DFT results

Crystal & Space group & Theory & Result \\
\hline
Ba6Ge2NH & P21/c & r²SCAN+rVV10 & absolute value of the nuclear quadrupole coupling constant of nitrogen 0.113 MHz; highest pure quadrupole resonance frequency of nitrogen 0.101 MHz; zz component of the H electric-field-gradient tensor in its principal axis system 0.008 ×10²¹ V/m²; electric field gradient asymmetry η at the hydrogen nucleus 0.61; absolute value of the nuclear quadrupole coupling constant of hydrogen 0.0006 MHz; highest pure quadrupole resonance frequency of hydrogen 0.0005 MHz \\
Rb2K5Au3O2 & I4/mmm & r2SCAN meta-GGA & absolute value of the nuclear quadrupole coupling constant of oxygen 0.239 MHz; highest pure quadrupole resonance frequency of oxygen 0.072 MHz \\
Cm(NO$_{3}$)(SO$_{4}$)·3H$_{2}$O & P2$_{1}$/m, #11 & r²SCAN+rVV10 & absolute value of the nuclear quadrupole coupling constant of sulfur 1.04 MHz; highest pure quadrupole resonance frequency of sulfur 0.531 MHz \\
AgCoInLa$_{2}$ & P4/mmm, #123 & r2SCAN meta-GGA & absolute value of the nuclear quadrupole coupling constant of cobalt 130 MHz; highest pure quadrupole resonance frequency of cobalt 27.8 MHz; zz component of the Ag electric-field-gradient tensor in its principal axis system -3.41 ×10²¹ V/m²; electric field gradient asymmetry η at the silver nucleus 0.00; zz component of the In electric-field-gradient tensor in its principal axis system -36.4 ×10²¹ V/m²; electric field gradient asymmetry η at the indium nucleus 0.00 \\
CuGe$_{2}$IrSr & I$\bar{4}$m2, #119 & r2SCAN meta-GGA & absolute value of the nuclear quadrupole coupling constant of copper 15.2 MHz; highest pure quadrupole resonance frequency of copper 7.62 MHz; zz component of the Ge electric-field-gradient tensor in its principal axis system -7.60 ×10²¹ V/m²; electric field gradient asymmetry η at the germanium nucleus 0.83; absolute value of the nuclear quadrupole coupling constant of germanium 36.0 MHz; highest pure quadrupole resonance frequency of germanium 5.66 MHz \\
C$_{14}$H$_{15}$NO$_{2}$S & P$\bar{1}$, #2 & r²SCAN+rVV10 & absolute value of the nuclear quadrupole coupling constant of sulfur 5.46 MHz; highest pure quadrupole resonance frequency of sulfur 2.80 MHz \\
LiEuP3O9 & P-1 & r2SCAN meta-GGA & absolute value of the nuclear quadrupole coupling constant of europium 358 MHz; highest pure quadrupole resonance frequency of europium 107 MHz \\
Fe$_{7}$Ge$_{6}$Zr$_{4}$ & Im$\bar{3}$m, #229 & r2SCAN meta-GGA & absolute value of the nuclear quadrupole coupling constant of germanium 32.8 MHz; highest pure quadrupole resonance frequency of germanium 5.46 MHz \\
CaF$_{6}$MgV & P$\bar{3}$1c, #163 & r²SCAN+U & absolute value of the nuclear quadrupole coupling constant of magnesium 1.84 MHz; highest pure quadrupole resonance frequency of magnesium 0.552 MHz; zz component of the V electric-field-gradient tensor in its principal axis system 0.83 ×10²¹ V/m²; electric field gradient asymmetry η at the vanadium nucleus 0.00; absolute value of the nuclear quadrupole coupling constant of vanadium 1.05 MHz; highest pure quadrupole resonance frequency of vanadium 0.224 MHz \\
AlLa$_{3}$S$_{7}$Ti & P6$_{3}$, #173 & r2SCAN meta-GGA & absolute value of the nuclear quadrupole coupling constant of aluminum 0.632 MHz; highest pure quadrupole resonance frequency of aluminum 0.183 MHz; zz component of the Ti electric-field-gradient tensor in its principal axis system -2.30 ×10²¹ V/m²; electric field gradient asymmetry η at the titanium nucleus 0.52; absolute value of the nuclear quadrupole coupling constant of titanium 13.7 MHz; highest pure quadrupole resonance frequency of titanium 2.85 MHz \\
AlBaGaO$_{4}$ & C2, #5 & r2SCAN meta-GGA & absolute value of the nuclear quadrupole coupling constant of gallium 13.2 MHz; highest pure quadrupole resonance frequency of gallium 7.28 MHz; zz component of the Al electric-field-gradient tensor in its principal axis system 0.81 ×10²¹ V/m²; electric field gradient asymmetry η at the aluminum nucleus 0.19; absolute value of the nuclear quadrupole coupling constant of aluminum 2.86 MHz; highest pure quadrupole resonance frequency of aluminum 0.852 MHz \\
C$_{20}$H$_{14}$F$_{4}$I$_{2}$N$_{2}$O$_{4}$ & P$\bar{1}$, #2 & r²SCAN+rVV10 & absolute value of the nuclear quadrupole coupling constant of iodine 2213 MHz; highest pure quadrupole resonance frequency of iodine 663 MHz \\
Ba$_{2}$Mn$_{2}$NP$_{2}$ & C2/m, #12 & r2SCAN meta-GGA & absolute value of the nuclear quadrupole coupling constant of manganese 44.8 MHz; highest pure quadrupole resonance frequency of manganese 12.9 MHz; zz component of the P electric-field-gradient tensor in its principal axis system -1.47 ×10²¹ V/m²; electric field gradient asymmetry η at the phosphorus nucleus 0.17; zz component of the N electric-field-gradient tensor in its principal axis system -0.96 ×10²¹ V/m²; electric field gradient asymmetry η at the nitrogen nucleus 0.45 \\
AgO$_{6}$SbSr$_{3}$ & R$\bar{3}$c, #167 & r2SCAN meta-GGA & absolute value of the nuclear quadrupole coupling constant of oxygen 4.12 MHz; highest pure quadrupole resonance frequency of oxygen 1.19 MHz \\
Bi$_{2}$InPd$_{3}$ & Cmcm, #63 & r2SCAN meta-GGA & absolute value of the nuclear quadrupole coupling constant of bismuth 93.7 MHz; highest pure quadrupole resonance frequency of bismuth 15.3 MHz \\
Li4Sr3As2P2 & Immm & r2SCAN meta-GGA & absolute value of the nuclear quadrupole coupling constant of arsenic 23.0 MHz; highest pure quadrupole resonance frequency of arsenic 12.3 MHz; zz component of the P electric-field-gradient tensor in its principal axis system 12.0 ×10²¹ V/m²; electric field gradient asymmetry η at the phosphorus nucleus 0.09 \\
Ca2InTaO6 & C2/m & r2SCAN meta-GGA & absolute value of the nuclear quadrupole coupling constant of indium 56.5 MHz; highest pure quadrupole resonance frequency of indium 8.64 MHz; zz component of the Ta electric-field-gradient tensor in its principal axis system -4.86 ×10²¹ V/m²; electric field gradient asymmetry η at the tantalum nucleus 0.56; absolute value of the nuclear quadrupole coupling constant of tantalum 373 MHz; highest pure quadrupole resonance frequency of tantalum 77.3 MHz \\
AlCuNi & P6$_{3}$/mmc, #194 & r2SCAN meta-GGA & absolute value of the nuclear quadrupole coupling constant of copper 12.3 MHz; highest pure quadrupole resonance frequency of copper 6.15 MHz; zz component of the Al electric-field-gradient tensor in its principal axis system 1.22 ×10²¹ V/m²; electric field gradient asymmetry η at the aluminum nucleus 0.00; absolute value of the nuclear quadrupole coupling constant of aluminum 4.34 MHz; highest pure quadrupole resonance frequency of aluminum 1.30 MHz \\
AuGa$_{2}$GeSr & Imm2, #44 & r2SCAN meta-GGA & absolute value of the nuclear quadrupole coupling constant of germanium 34.9 MHz; highest pure quadrupole resonance frequency of germanium 5.81 MHz \\
Ba$_{2}$GaInS$_{5}$ & Cmc2$_{1}$, #36 & r²SCAN+rVV10 & absolute value of the nuclear quadrupole coupling constant of gallium 18.7 MHz; highest pure quadrupole resonance frequency of gallium 9.75 MHz \\
AsNa$_{4}$Sb$_{3}$Se$_{8}$ & R$\bar{3}$m, #166 & r²SCAN+rVV10 & absolute value of the nuclear quadrupole coupling constant of arsenic 3.82 MHz; highest pure quadrupole resonance frequency of arsenic 1.91 MHz \\
Ga$_{3}$Ni$_{2}$Sr & Cmcm, #63 & r2SCAN meta-GGA & absolute value of the nuclear quadrupole coupling constant of nickel 7.06 MHz; highest pure quadrupole resonance frequency of nickel 3.65 MHz \\